[r2SCAN] BaCoRuAs2 (I-4m2), 99Ru Mössbauer spectrum: δ(Ru) relative to metallic Ru = -0.41 mm/s, Ru Mössbauer quadrupole coupling constant e²qQ = 0.11 mm/s, principal component of the electric field gradient at the ruthenium site = 1.37 ×10²¹ V/m², ruthenium electric field gradient (EFG) asymmetry parameter = 0.00
[r2SCAN] Ra2LaRuO6 (Fm-3m), 99Ru Mössbauer spectrum: δ(Ru) relative to metallic Ru = 0.08 mm/s, Ru Mössbauer quadrupole coupling constant e²qQ = 0.00 mm/s, principal component of the electric field gradient at the ruthenium site = 0.029 ×10²¹ V/m², ruthenium electric field gradient (EFG) asymmetry parameter = 0.07
[r2SCAN] SmRu2 (Fd-3m), 99Ru Mössbauer spectrum: δ(Ru) relative to metallic Ru = 0.14 mm/s, Ru Mössbauer quadrupole coupling constant e²qQ = -0.23 mm/s, principal component of the electric field gradient at the ruthenium site = -2.92 ×10²¹ V/m², ruthenium electric field gradient (EFG) asymmetry parameter = 0.00
[r2SCAN] Sc5Mg2RuIr2 (P4/mbm, No. 127), Ru-99 Moessbauer spectrometry: δ(Ru) relative to metallic Ru = 0.18 mm/s, Ru Mössbauer quadrupole coupling constant e²qQ = -0.98 mm/s, principal component of the electric field gradient at the ruthenium site = -12.7 ×10²¹ V/m², ruthenium electric field gradient (EFG) asymmetry parameter = 0.00
[r2SCAN] Rh2RuIrSe8 (P2/m, No. 10), Ru-99 Moessbauer spectrometry: δ(Ru) relative to metallic Ru = -0.51 mm/s, Ru Mössbauer quadrupole coupling constant e²qQ = -0.44 mm/s, principal component of the electric field gradient at the ruthenium site = -5.62 ×10²¹ V/m², ruthenium electric field gradient (EFG) asymmetry parameter = 0.84
[r2SCAN] W5RuIr6 (Immm, No. 71), Ru-99 Moessbauer spectrometry: δ(Ru) relative to metallic Ru = -0.15 mm/s, Ru Mössbauer quadrupole coupling constant e²qQ = 0.11 mm/s, principal component of the electric field gradient at the ruthenium site = 1.37 ×10²¹ V/m², ruthenium electric field gradient (EFG) asymmetry parameter = 0.35
[r2SCAN] CrCoRu (P21/m, No. 11), Ru-99 Moessbauer spectrometry: δ(Ru) relative to metallic Ru = 0.07 mm/s, Ru Mössbauer quadrupole coupling constant e²qQ = 0.16 mm/s, principal component of the electric field gradient at the ruthenium site = 2.08 ×10²¹ V/m², ruthenium electric field gradient (EFG) asymmetry parameter = 0.50
[r2SCAN] V11Ru (Immm, No. 71), Ru-99 Moessbauer spectrometry: δ(Ru) relative to metallic Ru = 0.27 mm/s, Ru Mössbauer quadrupole coupling constant e²qQ = -0.06 mm/s, principal component of the electric field gradient at the ruthenium site = -0.81 ×10²¹ V/m², ruthenium electric field gradient (EFG) asymmetry parameter = 0.67
[r2SCAN] Zr3Ru3Ge2B (P-62m), 99Ru Mössbauer spectrum: δ(Ru) relative to metallic Ru = -0.26 mm/s, Ru Mössbauer quadrupole coupling constant e²qQ = 0.41 mm/s, principal component of the electric field gradient at the ruthenium site = 5.24 ×10²¹ V/m², ruthenium electric field gradient (EFG) asymmetry parameter = 0.67
[r2SCAN] La2RuAuN (P4/mmm), 99Ru Mössbauer spectrum: δ(Ru) relative to metallic Ru = -0.04 mm/s, Ru Mössbauer quadrupole coupling constant e²qQ = -1.43 mm/s, principal component of the electric field gradient at the ruthenium site = -18.4 ×10²¹ V/m², ruthenium electric field gradient (EFG) asymmetry parameter = 0.00
[r2SCAN] EuMgRuH6 (F-43m, No. 216), Ru-99 Moessbauer spectrometry: δ(Ru) relative to metallic Ru = -0.15 mm/s, Ru Mössbauer quadrupole coupling constant e²qQ = 0.00 mm/s
[r2SCAN] ScRu2SiC (Cmcm, No. 63), Ru-99 Moessbauer spectrometry: δ(Ru) relative to metallic Ru = -0.10 mm/s, Ru Mössbauer quadrupole coupling constant e²qQ = -0.69 mm/s, principal component of the electric field gradient at the ruthenium site = -8.94 ×10²¹ V/m², ruthenium electric field gradient (EFG) asymmetry parameter = 0.42
[r2SCAN] BaRuZn2In (P4/mmm, No. 123), Ru-99 Moessbauer spectrometry: δ(Ru) relative to metallic Ru = -0.35 mm/s, Ru Mössbauer quadrupole coupling constant e²qQ = 0.06 mm/s
[r2SCAN] Ba6Ca2RuIr3O18 (Cm, No. 8), Ru-99 Moessbauer spectrometry: δ(Ru) relative to metallic Ru = 0.08 mm/s, Ru Mössbauer quadrupole coupling constant e²qQ = -0.10 mm/s, principal component of the electric field gradient at the ruthenium site = -1.33 ×10²¹ V/m², ruthenium electric field gradient (EFG) asymmetry parameter = 0.52
[r2SCAN] Sc8RuSn2 (Immm, No. 71), Ru-99 Moessbauer spectrometry: δ(Ru) relative to metallic Ru = 0.15 mm/s, Ru Mössbauer quadrupole coupling constant e²qQ = -1.07 mm/s, principal component of the electric field gradient at the ruthenium site = -13.8 ×10²¹ V/m², ruthenium electric field gradient (EFG) asymmetry parameter = 0.29
[r2SCAN] RuPd (P4/nmm), 99Ru Mössbauer spectrum: δ(Ru) relative to metallic Ru = -0.02 mm/s, Ru Mössbauer quadrupole coupling constant e²qQ = 0.06 mm/s, principal component of the electric field gradient at the ruthenium site = 0.78 ×10²¹ V/m², ruthenium electric field gradient (EFG) asymmetry parameter = 0.00